{"formula": "Ru2PtNi", "sg": "Cmmm", "case": "ε_biax = +1.6% in the (100) plane", "xc": "r2SCAN", "electron-phonon coupling constant λ": 0.728, "electron mean free path at 300 K [nm]": 3.027}
{"formula": "TaTiSi2", "sg": "Amm2", "case": "on the lattice of ZrTiSi2", "xc": "PBEsol", "electron-phonon coupling constant λ": 0.550, "electron mean free path at 300 K [nm]": 4.004}
{"formula": "TiTaWMo", "sg": "Cmm2", "xc": "r2SCAN", "electron-phonon coupling constant λ": 0.728, "electron mean free path at 300 K [nm]": 4.086}
{"formula": "Ti2SiGe3", "sg": "Amm2", "case": "on the lattice of Mo2SiGe3", "xc": "r2SCAN", "electron-phonon coupling constant λ": 0.752, "electron mean free path at 300 K [nm]": 3.421}
{"formula": "PtSi2", "sg": "Pnnm", "xc": "r2SCAN", "electron-phonon coupling constant λ": 0.417, "electron mean free path at 300 K [nm]": 7.567}
{"formula": "TiAlSi", "sg": "Cmcm", "case": "same cell size and shape as TiGaSi", "xc": "PBEsol", "electron-phonon coupling constant λ": 0.368, "electron mean free path at 300 K [nm]": 7.221}
{"formula": "La2NiCu3", "sg": "Pmm2", "xc": "r2SCAN", "electron-phonon coupling constant λ": 0.643, "electron mean free path at 300 K [nm]": 3.914}